First-principles data

* boron carbide (B₄C) (space group Cm, No. 8): DFT (PBEsol) (remark: in the model cell's axes, which needn't be the real crystal's) C11 499 GPa, C12 108 GPa, C13 99.0 GPa, C33 559 GPa, C44 199 GPa, C66 184 GPa
* PdAu₂In₂ (space group P3̄m1, No. 164): PET-OMat-S (machine-learned potential) C11 93.50 GPa, C12 95.68 GPa, C13 50.75 GPa, C33 125.3 GPa, C44 17.60 GPa